DFT results

orthorhombic cesium tetrathiomolybdate (Cs$_2$MoS$_4$) (Pnma, #62) by r2SCAN => total magnetic moment 0.00 μB/formula unit
VO (C2/m) by r²SCAN+U => total magnetic moment 0.00 μB/formula unit
hexagonal Ni$_3$Au (P6$_3$/mmc, #194) by PBEsol (remark: another spin order may be lower) => total magnetic moment 1.50 μB/formula unit
cubic MnIrCoPb (F-43m, #216) by PBEsol+SOC (remark: another spin order may be lower) => total magnetic moment 5.04 μB/formula unit
tetragonal CaNiSi (P4/nmm, #129) by r2SCAN => total magnetic moment 0.00 μB/formula unit
monoclinic MoP$_2$O$_7$ (C2, #5) by r²SCAN+U => total magnetic moment 0.00 μB/formula unit
rhombohedral Mo$_3$PtSe$_8$ (R-3, #148) by HSE06 (remark: another spin order may be lower) => total magnetic moment 4.09 μB/formula unit
monoclinic C$_2$H$_5$N$_3$S$_2$ (P2$_1$, #4) by r²SCAN+rVV10 => total magnetic moment 0.00 μB/formula unit
cubic LiLuRhPt (F-43m, #216) by r2SCAN => total magnetic moment 0.00 μB/formula unit
HfTi2N3Br3 (Pmmn) by r²SCAN+D3 => total magnetic moment 0.00 μB/formula unit
SrAu2Sn2 (I4/mmm) by r2SCAN => total magnetic moment 0.00 μB/formula unit
cubic SnFe$_3$ (Pm-3m, #221) by r2SCAN => total magnetic moment 7.94 μB/formula unit